Compound	Space group	Theory	Remark	Result
chalcopyrite zinc tin diphosphide	I-42d	GGA-PBE	-	magnetic moment 0.00 μB per formula unit
Mg3Cu2H	I4/mmm	r²SCAN	-	magnetic moment per formula unit 0.00 μB
La<sub>4</sub>VP<sub>2</sub>Se	P2/m	PBEsol+SOC	not the ground state	total spin moment per formula unit 3.83 μB
LaO2	Cmcm	r²SCAN	-	total spin moment 1.00 μB/formula unit